With DFT (LDA), we obtain for GaFeCr<sub>2</sub>N in P4/mmm (remark: other calculations of this phase find no net moment) a net moment per formula unit of 1.39 μB.

With DFT-HSE06, we obtain for Al<sub>5</sub>Ni<sub>3</sub>Be<sub>4</sub>O<sub>16</sub> in P1 (remark: the magnetic order is undecided) a net moment per formula unit of 3.00 μB.